Computed values

Formula, Symmetry, System, Functional, Remark, Result
ordered Bi2Mo0.5W0.5O6, C2, -, DFT (LDA), -, hole effective mass (harmonic mean over directions) 2.598 m_e
PbIn2SnO6, R-3, -, HLE17, doubtful, hole effective mass (harmonic mean over directions) 1.650 m_e
Mg2ZnS2Se, I4mm, -, DFT (r2SCAN), -, hole effective mass (harmonic mean over directions) 0.581 m_e; median photon energy hν for optical transitions 6.337 eV
Cu4Zr2Te5S, Cm, -, DFT (r2SCAN), doubtful: the gap is so narrow that the bands may be inverted, hole effective mass (harmonic mean over directions) 0.309 m_e
ordered Zn0.5Mg0.5Se0.25Te0.75, R3m, -, MS1, -, hole effective mass (harmonic mean over directions) 0.302 m_e
Ag2ZnGa2S5, Cm, -0.5% biaxial strain in the (001) plane, DFT (r2SCAN), -, hole effective mass (harmonic mean over directions) 0.823 m_e; E_strain 0.330 meV atom⁻¹; mean biaxial stress (tension positive) -0.442 GPa
ordered CuIn0.5Ga0.5O2, P2/m, -, DFT (r2SCAN), doubtful, hole effective mass (harmonic mean over directions) 1.167 m_e